Q: What does r2SCAN meta-GGA give for Y4CoNi2Ga [Pmm2]?
A: The unit cell volume (8 atoms) is 167.1 Å³ and the volume per atom is 20.89 Å³.

Q: What does HSEsol give for Li2Mg3SnP4 [I-42m]?
A: The conventional cell volume (20 atoms) is 412.8 Å³.

Q: What does GGA-PBE give for NiPt2Fe [P4/mmm, #123]?
A: The conventional cell volume (4 atoms) is 55.14 Å³ and the volume per atom is 13.78 Å³.

Q: What does GFN1-xTB (tight binding) give for AlB3N2P2 [R3m, #160]?
A: The unit-cell volume (hexagonal axes, 24 atoms) is 251.6 Å³ and the volume per atom is 10.49 Å³.

Task: estimate the GGA-PBEsol result for MoTiHf2Si2 [P21/m, #11].
Answer: volume of the conventional unit cell (12 atoms) 197.5 Å³

Q: What does HSE06+D3 give for BeIBr [Cmc21, #36]?
A: The cell volume V is 328.6 Å³ and the number of atoms in the cell is 12.

Task: estimate the GGA-PBEsol result for LiI2 [P-1, #2].
Answer: conventional cell volume (Z = 2) 215.2 Å³

Q: What does HSE06 hybrid DFT give for TiTa2Mo3 [P4/mmm]?
A: The unit cell volume is 97.20 Å³, the number of atoms in the cell is 6 and the volume per atom is 16.20 Å³.

Task: estimate the GGA-PBEsol result for Hf2TiN3 [Immm].
Answer: unit cell volume 129.0 Å³, number of atoms in the cell 12 and volume per atom 10.75 Å³

Task: estimate the r2SCAN meta-GGA result for Ga5P2As2Sb [R3m].
Answer: unit-cell volume (hexagonal axes, 30 atoms) 686.1 Å³

Q: What does SevenNet-l3i5+D3(BJ) (machine-learned potential) give for PbZn3Te4 [P-43m, #215]?
A: The unit cell volume is 256.6 Å³ and the number of formula units Z is 1.

Q: What does GGA-PBE give for V2HfC2Si [P3m1, #156]?
A: The conventional cell volume (6 atoms) is 72.67 Å³.

Q: What does MACE-MPA-0+D3(BJ) (machine-learned potential) give for MoSSe [P63mc, #186]?
A: The unit cell volume (6 atoms) is 112.9 Å³ and the volume per atom is 18.81 Å³.

Q: What does PET-MAD-S 1.6 (machine-learned potential) give for MoTiNa2O6 [P4/mmm, #123]?
A: The conventional cell volume (10 atoms) is 114.6 Å³.

Q: What does r2SCAN meta-GGA give for Ag3TlO3 [P21/c, #14]?
A: The unit cell volume is 427.6 Å³ and the number of atoms in the cell is 28.

Task: estimate the r2SCAN meta-GGA result for Ti2Ge2AsTe [P4mm, #99].
Answer: conventional cell volume (Z = 1) 107.5 Å³